We ran r²SCAN on InY2SbO7 (Imma) and found that its shear modulus μ is 94.8 GPa, its Young's modulus is 242 GPa, its Poisson coefficient is 0.27, its mass per unit volume is 6.18 g/cc, its bulk modulus of elasticity is 177 GPa and its elastic anisotropy (universal index) is 0.06. We ran r2SCAN+rVV10 shifted to the HSE06 gap on PuTlRbSe3 (P21/m) and found that its calculated energy difference ΔE (absorption onset minus band gap) is 0.10 eV, its photon energy hν at the 10 per micron onset of direct absorption is 1.32 eV, its absorption coefficient at 589 nm from direct transitions is 20 per μm and its photovoltaic efficiency limit of a 0.5 μm film from direct optical transitions is 25.3 %. When Sn3Np (Pm-3m) is calculated with r²SCAN, the Np-site μ_spin magnitude (incl. SOC) is 3.63 μ_B. We ran r2SCAN+U+rVV10 on WNaKBr6 (P-31c) and found that its E above hull is 42 meV/atom and its mass per unit volume is 4.07 g/cc. We ran r2SCAN+D3(BJ) on LaFClI (R3m) (+0.75% biaxial strain in the (0001) plane) and found that its wavenumber of the lowest-lying optical phonon at the Brillouin zone centre (negative if imaginary) is 78.79 cm⁻¹. When AlCu2Y (P63/mmc) is calculated with r²SCAN, the zz component of the Al electric-field-gradient tensor in its principal axis system is 3.20 ×10²¹ V/m², the η_Q(Al) is 0.00, the magnitude of e²qQ/h at the Al site is 11.3 MHz and the highest Al NQR frequency is 3.40 MHz. We ran PBEsol+D3(BJ) on ordered Hg0.25Mg0.75S0.75Se0.25 (R3m) and found that its effective mass of electrons is 0.17 m₀. We ran HISS on YSc4InN6 (Pmmm) and found that its calculated E_gap is 1.99 eV. We ran r²SCAN on Be12Fe (I4/mmm) and found that its interstitial electron count per f.u. is 13.72. When ThLa2S5 (Pnma) (600 K) is calculated with r²SCAN, the κ_L along a is 1.2 W m-1 K-1, the κ_L,b is 1.5 W m-1 K-1 and the c-axis lattice thermal conductivity is 1.3 W m-1 K-1. We ran r²SCAN on Tb3SbO7 (Cmcm) and found that its total (electronic + ionic) dielectric constant is 30.6. We ran HSE on Li on Zn's site in Cu6Zn3As4S12 (R3) and found that its E(0/-) - E_VBM is 0.07 eV and its E_CBM - E(0/-) is 1.57 eV. When Pm-3m TmTl(110) on F-43m BN(110) is calculated with r2SCAN+rVV10 (remark: this method failed a lab check: work of separation), the work of separation W_sep is 1.78 J m-2. When Hg2Sn2Se3Te (Amm2) is calculated with rVV10, the D(E) averaged from about 0.2 eV below to about 0.2 eV above E_F is 0.398 states/eV per atom. We ran r2SCAN+rVV10 on cubic Li(100)/cubic LaMg(100) and found that its work of separation W_sep is 1.08 J m-2, its minimum distance across the interface d_min is 2.69 Å and its ΔΦ (Li relative to LaMg) is -0.468 eV. We ran r2SCAN+rVV10 on orthorhombic SnS(100)/tetragonal BaO2(001) and found that its work of separation W_sep is 0.574 J m-2, its minimum distance across the interface d_min is 1.88 Å and its interfacial dipole shift is -0.0502 eV.